DFT results

## WScN$_3$ in P2$_1$/m, oxygen incorporated on the nitrogen sublattice (O$_\text{N}$), 2e site (0.21, 0.25, 0.61), in equilibrium with the decomposition products of the host
r2SCAN with HSE06 band edges results
E$_f$(q = +1, E$_F$ = E$_{VBM}$): -1.34 eV
E$_f$(q = 0, E$_F$ = E$_{VBM}$): 0.83 eV
E$_f$(q = -1, E$_F$ = E$_{VBM}$): 4.17 eV